Q: What does r2SCAN+rVV10 give for Co1 Sb2 Te5 (space group R-3m, rhombohedral)?
A: The unit cell volume (hexagonal axes) is 677.0 Å³ and the number of atoms in the cell is 24.

Task: estimate the MACE-MPA-0 (machine-learned potential) result for silver gallium ditelluride (space group P-4m2, tetragonal).
Answer: unit cell volume 127.1 Å³ and number of formula units Z 1

Task: estimate the PBE+U result for GdCo9Cd2 (space group R-3m).
Answer: unit cell volume (hexagonal axes, 36 atoms) 500.8 Å³

Q: What does DFT-PBEsol give for copper germanium selenide (space group Cm, monoclinic)?
A: The unit cell volume is 515.9 Å³ and the number of formula units Z is 4.

Q: What does PET-MAD-S 1.6 (machine-learned potential) give for IrCu2Al3 (space group Fmm2)?
A: The unit cell volume is 328.7 Å³ and the number of atoms in the cell is 24.

Task: estimate the PET-OMat-S (machine-learned potential) result for Hg1 Pt2 Te3 (space group P-3m1, trigonal).
Answer: unit cell volume 307.5 Å³, number of atoms in the cell 12 and volume per atom 25.63 Å³

Task: estimate the DFT-r2SCAN result for Ce2 Li1 Ni1 S5 (space group Cmc2<sub>1</sub>, orthorhombic).
Answer: unit cell volume 712.8 Å³ and number of atoms in the cell 36

Q: What does r2SCAN+D3(BJ) give for laitakarite (Bi<sub>4</sub>Se<sub>3</sub>)?
A: The unit cell volume (hexagonal axes) is 643.5 Å³ and the number of atoms in the cell is 21.

Task: estimate the DFT-PBEsol result for C3 Ge1 Si4 (space group P-43m, cubic).
Answer: unit cell volume 100.8 Å³ and number of atoms in the cell 8

Q: What does PET-MAD-S 1.6 (machine-learned potential) give for CsCdBi (space group P4/nmm)?
A: The unit cell volume (6 atoms) is 234.1 Å³.

Q: What does rVV10 give for C<sub>8</sub>H<sub>7</sub>ClO<sub>2</sub>Ru (space group P-1, triclinic)?
A: The unit cell volume is 437.6 Å³, the number of atoms in the cell is 38 and the volume per atom is 11.52 Å³.

Task: estimate the PBE+D3(BJ) result for CdI2-type hafnium disulphide.
Answer: unit cell volume (3 atoms) 64.94 Å³

Task: estimate the PET-OMat-S+D3(BJ) (machine-learned potential) result for S2 Se4 Sn2 Te1 (space group C2, monoclinic).
Answer: unit cell volume 451.6 Å³ and number of formula units Z 2

Q: What does r2SCAN+rVV10 give for La1 Lu1 Te3 (space group Pnma, orthorhombic)?
A: The unit cell volume (Z = 8) is 1313 Å³.

Q: What does TPSS give for Au (space group Fm-3m)?
A: The unit cell volume (4 atoms) is 69.82 Å³.

Task: estimate the DFT-r2SCAN result for Li4PdHg2Cd (space group R3m).
Answer: unit cell volume (hexagonal axes) 402.7 Å³ and number of atoms in the cell 24

Q: What does DFT-PBEsol give for VCu5 (space group P2/m)?
A: The unit cell volume is 71.29 Å³ and the number of atoms in the cell is 6.

Task: estimate the DFT-r2SCAN result for As4 Ba3 Hg2 Mn4 (space group I4/mmm, tetragonal).
Answer: unit cell volume 670.5 Å³ and number of formula units Z 2

Task: estimate the optB88-vdW result for Mo3 Nb1 (space group Cmmm, orthorhombic).
Answer: unit cell volume (Z = 2) 130.4 Å³ and volume per atom 16.30 Å³

Q: What does DFT-r2SCAN give for Mg(OH)F (space group Pnma)?
A: The unit cell volume is 143.7 Å³ and the number of atoms in the cell is 16.

Q: What does r2SCAN+rVV10 give for Bi6 Cl5 Cu1 S19 Zr6 (space group Pmn2<sub>1</sub>, orthorhombic)?
A: The unit cell volume (74 atoms) is 1815 Å³.

Q: What does rev-vdW-DF2 give for potassium iodide (space group Cmcm, orthorhombic)?
A: The unit cell volume (8 atoms) is 325.7 Å³ and the volume per atom is 40.72 Å³.

Task: estimate the PET-MAD-S 1.6+D3(BJ) (machine-learned potential) result for Ag1 B1 Se2 (space group P-1, triclinic).
Answer: unit cell volume (Z = 2) 192.9 Å³

Q: What does MACE-MPA-0 (machine-learned potential) give for Bi1 Ga2 O6 Sc1 (space group R3, rhombohedral)?
A: The unit cell volume (hexagonal axes, 30 atoms) is 355.3 Å³.